- PbCuF4 (space group C2/m): SevenNet-0 (machine-learned potential) volume of the conventional unit cell (Z = 2) 192.1 Å³
- AgCuSn (space group P3m1): DFT (PBE) volume of the conventional unit cell (Z = 1) 56.93 Å³
- Si3Ge2Sn (space group P3m1, No. 156): MACE-MPA-0 (machine-learned potential) volume of the conventional unit cell (12 atoms) 283.6 Å³
- Zr8N7 (space group Fm-3m, No. 225): DFT (r2SCAN) volume of the conventional unit cell (60 atoms) 773.4 Å³